Calculations on Sc2GaN (R-3m) with r2SCAN yield a superconducting critical temperature T_c at μ* = 0.10 of 1.9 K and a superconducting critical temperature T_c at μ* = 0.16 of 0.59 K.

With r2SCAN, we obtain for LaRhBN (P4/nmm) a superconducting critical temperature T_c at μ* = 0.10 of 0.00 K and a superconducting critical temperature T_c at μ* = 0.16 of 0.00 K.